Calculated properties

* TaVCo₂Si₂ [Pmn2₁]: r2SCAN resistivity times mean free path 56.9 10⁻¹⁶ Ω m², resistivity times mean free path, along the best axis 38.9 10⁻¹⁶ Ω m², resistivity times mean free path, along the worst axis 94.1 10⁻¹⁶ Ω m², spin polarisation of the current, negative for the minority spin 0.00 %